Task: estimate the hybrid DFT (HSE06) result for In₂AlGaSe₄ (space group Cm).
Answer: unit cell volume (16 atoms) 452.3 Å³

Q: What does rev-vdW-DF2 give for orthorhombic GeS (space group Pnma)?
A: The unit cell volume is 167.3 Å³ and the number of formula units Z is 4.

Q: What does DFT (PBEsol) give for TaNb₃Co₂Si₄ (space group C2) (remark: doubtful: it relaxed to a cell whose proportions differ from the given one's by over 8%)?
A: The unit cell volume is 276.6 Å³ and the number of atoms in the cell is 20.

Task: estimate the rVV10 result for C₃H₆CrN₂O₆ (space group P2₁/m).
Answer: unit cell volume (36 atoms) 366.9 Å³

Q: What does DFT (LDA) give for Mg2AsSb3 (space group Cmc21)?
A: The unit cell volume is 761.4 Å³ and the number of formula units Z is 4.

Task: estimate the DFT (r2SCAN) result for Sc₂InAlN₄ (space group P4mm).
Answer: unit cell volume (8 atoms) 88.48 Å³

Q: What does DFT (r2SCAN) give for NbMo₃Co₄Si₄ (space group Cm)?
A: The unit cell volume is 292.8 Å³ and the number of formula units Z is 2.

Q: What does optB88-vdW give for RbCN (space group Pmmn)?
A: The unit cell volume is 151.9 Å³ and the number of atoms in the cell is 6.

Task: estimate the DFT (PBEsol) result for LuOF (space group R3̄m).
Answer: unit cell volume (hexagonal axes, 18 atoms) 222.0 Å³

Task: estimate the DFT (r2SCAN) result for KSnO₂ (space group P1̄).
Answer: unit cell volume 281.0 Å³, number of atoms in the cell 16 and volume per atom 17.56 Å³

Task: estimate the r2SCAN+rVV10 result for Na2Cd3Se2S4 (space group C2).
Answer: unit cell volume 530.9 Å³ and number of atoms in the cell 22

Q: What does DFT (r2SCAN) give for spinel Na₂WO₄?
A: The unit cell volume is 751.0 Å³ and the number of formula units Z is 8.

Q: What does DFT (r2SCAN) give for zinc-blende AlP (space group F-43m)?
A: The unit cell volume is 163.9 Å³, the number of atoms in the cell is 8 and the volume per atom is 20.49 Å³.

Q: What does DFT (r2SCAN) give for Cu₄BrCl₃ (space group P4̄3m)?
A: The unit cell volume is 160.2 Å³, the number of formula units Z is 1 and the volume per atom is 20.03 Å³.

Q: What does DFT (r2SCAN) give for FeAlF₆ (space group Fm3̄m)?
A: The unit cell volume (32 atoms) is 414.4 Å³ and the volume per atom is 12.95 Å³.

Task: estimate the hybrid DFT (HSE06) result for pyrochlore Y₂Ge₂O₇.
Answer: unit cell volume 968.9 Å³ and number of formula units Z 8

Task: estimate the GFN1-xTB (tight binding) result for Ga3AlO6 (space group R-3).
Answer: unit cell volume (hexagonal axes, 60 atoms) 642.2 Å³

Q: What does DFT (r2SCAN) give for YMg₅Pd (space group Cmcm)?
A: The unit cell volume is 618.0 Å³ and the number of formula units Z is 4.

Task: estimate the r2SCAN+rVV10 result for ottemannite Sn₂S₃.
Answer: unit cell volume 475.0 Å³ and number of formula units Z 4

Task: estimate the DFT (PBEsol) result for In3BSbAs3 (space group R3m).
Answer: unit cell volume (hexagonal axes) 614.2 Å³ and number of atoms in the cell 24

Q: What does MACE-MPA-0 (machine-learned potential) give for PtNiCu₂ (space group P4mm)?
A: The unit cell volume is 50.98 Å³ and the number of formula units Z is 1.

Q: What does r2SCAN+rVV10 give for La₇Se₈ (space group Fm3̄m)?
A: The unit cell volume (60 atoms) is 1789 Å³.

Q: What does DFT (PBE) give for CrN (space group P6₃/mmc)?
A: The unit cell volume (Z = 2) is 32.54 Å³.

Task: estimate the DFT (r2SCAN) result for ScCuZn (space group Amm2).
Answer: unit cell volume 373.2 Å³ and number of atoms in the cell 24

Q: What does DFT (PBEsol) give for CaPd₂InGa (space group P4/nmm)?
A: The unit cell volume (10 atoms) is 199.8 Å³ and the volume per atom is 19.98 Å³.

Task: estimate the DFT (r2SCAN) result for Be₂Ge₂BiSb₃ (space group C2).
Answer: unit cell volume (Z = 2) 416.4 Å³ and volume per atom 26.03 Å³

Q: What does DFT (LDA) give for rocksalt YN?
A: The unit cell volume (8 atoms) is 111.7 Å³.

Task: estimate the DFT (r2SCAN) result for Sr₂ZnF₆ (space group I4/mmm).
Answer: unit cell volume 246.2 Å³, number of atoms in the cell 18 and volume per atom 13.68 Å³

Q: What does r2SCAN0 give for Au₂HgGeS₂Se₂ (space group C2)?
A: The unit cell volume is 434.6 Å³ and the number of atoms in the cell is 16.

Task: estimate the DFT (PBEsol) result for AuAlSeTe (space group I2₁2₁2₁).
Answer: unit cell volume 425.9 Å³ and number of atoms in the cell 16

Task: estimate the r2SCAN+SOC result for Hf₂Si (space group P6̄2m).
Answer: unit cell volume (9 atoms) 169.4 Å³

Q: What does PET-OMAD-S (machine-learned potential) give for W₂PtPd₃ (space group Pmm2)?
A: The unit cell volume (6 atoms) is 88.14 Å³ and the volume per atom is 14.69 Å³.